1. V2CSb (P63/mmc), +4.5% biaxial strain in the (0001) plane, other dimensions held: HISS+SOC theoretical band gap 0.00 eV
2. Sn$_{2}$Pb$_{3}$S$_{4}$Se (R3m, No. 160), (0001)-plane biaxial strain: +0.8%: HISS theoretical band gap 0.43 eV
3. Fe$_{3}$Li$_{5}$O$_{2}$F$_{10}$ (P1, No. 1): r²SCAN+U magnetisation 0.29 T
4. MnIn2GeO6 (R3): r²SCAN+U Curie Weiss temperature -12 K
5. Cs2CaHgCl6 (Fm-3m): r²SCAN+rVV10 shifted to the HSE06 gap refractive index at long wavelengths 1.75, electronic permittivity 3.07, refractive index at 589 nm 1.78, Abbe number 34, onset of direct absorption at 1 per μm 4.42 eV, theoretical onset above band gap 0.37 eV
6. Pm-3m RuAl(111) on P-3m1 SnS2(0001): r²SCAN+rVV10 shortest distance across 2.13 Å, interface dipole -0.45 eV
7. AmAgCsTe$_{3}$ (Cmcm, No. 63): r²SCAN+rVV10 formation energy -0.98 eV/atom
8. NiRu$_{5}$ (P$\bar{6}$m2, No. 187): r²SCAN-L density of states within about 0.2 eV of the Fermi level 1.006 states/eV per atom
9. P63/mmc Ru(10-10) on P2/c ZnWO4(010): r²SCAN+rVV10 (remark: this method failed a lab check: work of separation) work of separation 1.47 J/m²
10. Sr2Cu2Sn (Immm): r²SCAN interband ε2 (0.5 eV) 23, interband ε2 (0.75 eV) 22, interband ε2 (1 eV) 21, interband ε2 (1.25 eV) 29, interband ε2 (1.5 eV) 31, interband ε2 (2 eV) 18
11. CdTiGa2 (P4/mmm): GGA-PBEsol bulk modulus 105 GPa
12. Al$_{2}$SiO (I$\bar{4}$2d, No. 122): r²SCAN+SOC (remark: The undoped crystal's own electrons and holes change the coefficient by 10 μV/K or more up to 10²⁰ per cm³ at 300 K, up to 10²¹ at 600 K and up to 10²¹ at 900 K, and the second set's often at heavier doping and lower temperature too. Those values hang on the overlap, and on giving electrons and holes the same relaxation time. r2SCAN can close a real gap. HSE06 gives these bands no gap) undoped conductivity over relaxation time (a, 300 K) 34 ×10¹⁸ per Ω m s, undoped conductivity over relaxation time (a, 600 K) 36 ×10¹⁸ per Ω m s, undoped conductivity over relaxation time (a, 900 K) 40 ×10¹⁸ per Ω m s, undoped conductivity over relaxation time (c, 300 K) 25 ×10¹⁸ per Ω m s, undoped conductivity over relaxation time (c, 600 K) 27 ×10¹⁸ per Ω m s, undoped conductivity over relaxation time (c, 900 K) 30 ×10¹⁸ per Ω m s